## HgCaO2 (R-3m)
r²SCAN0 results
computed band gap: 4.8 eV

## AgCu3 (P4/nmm)
r2SCAN results
remark: without LO-TO splitting
highest-frequency Γ mode without LO–TO splitting: 244 cm-1